Computed values

## TaV4W (space group F-43m), (111) surface, ending in 3 V over W and, on the other side, ending in Ta over V
r²SCAN results
mean surface excess energy per unit area: 3.36 J/m^2
average isotropic surface stress (positive = tensile): 3.3 N/m

## Sr₂Sb(101) surface (space group I4/mmm), top layer Sr, then Sr and Sb and, on the other side, top layer Sr, then Sb
r²SCAN+rVV10 results
mean surface excess energy per unit area: 0.61 J/m^2
average isotropic surface stress (positive = tensile): 0.5 N/m

## MgMnPd₆(001) surface (space group I4mm), top layer MgPd, then 2 Pd and, on the other side, top layer 2 Pd, then MnPd
r²SCAN results
mean surface excess energy per unit area: 1.57 J/m^2
average isotropic surface stress (positive = tensile): 1.9 N/m

## Zr₃C(0001) surface (space group R-3m), top layer Zr, then Zr and C and, on the other side, top layer Zr, then C
r²SCAN results
mean surface excess energy per unit area: 1.66 J/m^2
average isotropic surface stress (positive = tensile): 1.0 N/m

## Sc₈CN₃(01-15) surface (space group R-3m), top layer 2 Sc, then 2 N and, on the other side, top layer 2 Sc, then CN
r²SCAN results
mean surface excess energy per unit area: 1.52 J/m^2
average isotropic surface stress (positive = tensile): 1.4 N/m

## ordered Zr₀.₇₅Ti₀.₂₅Zn₂(01-12) surface (space group R3m), top layer 6 Zn, then 2 Zr and, on the other side, top layer ZrTi, then 2 Zn
r²SCAN results
mean surface excess energy per unit area: 1.69 J/m^2
average isotropic surface stress (positive = tensile): 1.5 N/m

## Nb₃B₄(011) surface (space group Immm), top layer B, then B and B and, on the other side, top layer Nb, then Nb and Nb
r²SCAN results
mean surface excess energy per unit area: 3.70 J/m^2
average isotropic surface stress (positive = tensile): 2.5 N/m

## HfCoGe(100) surface (space group Pnma), top layer 2 Hf, then Co and, on the other side, top layer Co, then Ge
r²SCAN results
mean surface excess energy per unit area: 2.31 J/m^2
average isotropic surface stress (positive = tensile): 1.8 N/m

## Ag₂ZnFeF₇ weberite(101) surface, top layer 2 F, then 2 F and AgZn₂Fe and, on the other side, top layer 2 F, then F
r²SCAN+U results
mean surface excess energy per unit area: 0.65 J/m^2
E_CBM − E_SS (lowest unoccupied surface state): 0.15 eV
average isotropic surface stress (positive = tensile): 0.4 N/m

## Ca5Mg4Rh4 (space group I4/m), (100) surface, ending in Ca over Rh and, on the other side, ending in Rh over Mg
r²SCAN results
mean surface excess energy per unit area: 0.92 J/m^2
average isotropic surface stress (positive = tensile): 0.6 N/m

## ErCuIn (space group P-62m), (10-10) surface, ending in In over Cu and, on the other side, ending in ErCuIn over In
r²SCAN results
mean surface excess energy per unit area: 1.44 J/m^2
average isotropic surface stress (positive = tensile): 0.9 N/m

## GdPd₂Ge₂(001) surface (space group I4/mmm), top layer Gd, then Ge and, on the other side, top layer Ge, then 2 Pd
r²SCAN results
mean surface excess energy per unit area: 1.35 J/m^2
average isotropic surface stress (positive = tensile): 0.4 N/m

## MgAgAu4 (space group C2/m), (110) surface, ending in half a plane of Au over Ag and, on the other side, ending in half a plane of Au over Au and Mg
r²SCAN results
mean surface excess energy per unit area: 1.05 J/m^2
average isotropic surface stress (positive = tensile): 1.2 N/m

## inverse perovskite La₃InN(111) surface, top layer La₃In, then N and, on the other side, top layer N, then La₃In
r²SCAN+rVV10 results
mean surface excess energy per unit area: 1.25 J/m^2
average isotropic surface stress (positive = tensile): 0.6 N/m

## Ba6O5F (space group C2/m), (001) surface, ending in half a plane of Ba over 3 O and, on the other side, ending in half a plane of Ba over O2F
r²SCAN results
mean surface excess energy per unit area: 0.61 J/m^2
average isotropic surface stress (positive = tensile): -0.1 N/m

## BaLa₅Te₈(100) surface (space group I-4), top layer a half-occupied layer of Te, then La and, on the other side, top layer a half-occupied layer of Te, then BaLa
r²SCAN+rVV10 results
mean surface excess energy per unit area: 0.66 J/m^2
average isotropic surface stress (positive = tensile): 0.5 N/m

## D03 TaW₃(100) surface, top layer 2 W, then TaW and, on the other side, top layer TaW, then 2 W
r²SCAN results
mean surface excess energy per unit area: 4.34 J/m^2
average isotropic surface stress (positive = tensile): 2.7 N/m

## MnGa₂TeSe₃(001) surface (space group P1), top layer a half-occupied layer of Ga, then 2 Se and, on the other side, top layer a half-occupied layer of Ga, then Te
r²SCAN+rVV10 results
mean surface excess energy per unit area: 0.78 J/m^2
average isotropic surface stress (positive = tensile): 0.7 N/m

## Sr₂CuO₂(CO₃) (space group I4/m), (101) slab, top layer Cu₂O₂, then O and, on the other side, top layer O, then 2 Sr, O and O₃C
r²SCAN results
mean surface excess energy per unit area: 0.79 J/m^2
E_CBM − E_SS (lowest unoccupied surface state): 0.40 eV
average isotropic surface stress (positive = tensile): 1.3 N/m

## HgIn₄As₄Se(10-11) surface (space group R3m), top layer Se, then In and, on the other side, top layer In, then As and Hg
r²SCAN+rVV10 results
mean surface excess energy per unit area: 0.78 J/m^2
average isotropic surface stress (positive = tensile): 0.3 N/m

## ordered Mg₀.₂₅Zn₀.₇₅S(010) surface (space group Pm), top layer Zn₂S₂, then MgZnS₂ and, on the other side, top layer MgZnS₂, then Zn₂S₂
r²SCAN results
mean surface excess energy per unit area: 0.52 J/m^2
average isotropic surface stress (positive = tensile): 0.2 N/m

## MgVRhIr (space group P4mm), (101) surface, ending in half a plane of Mg over Ir and, on the other side, ending in half a plane of Mg over Rh
r²SCAN results
mean surface excess energy per unit area: 2.31 J/m^2
average isotropic surface stress (positive = tensile): 1.6 N/m

## WRu3 (space group P-6m2), (10-11) surface, ending in Ru over Ru and W and, on the other side, ending in Ru over W
r²SCAN results
mean surface excess energy per unit area: 3.09 J/m^2
average isotropic surface stress (positive = tensile): 4.4 N/m

## CaAuSi (space group Imm2), (011) surface, ending in Au over Ca and, on the other side, ending in Ca over Si
r²SCAN results
mean surface excess energy per unit area: 0.80 J/m^2
average isotropic surface stress (positive = tensile): 0.7 N/m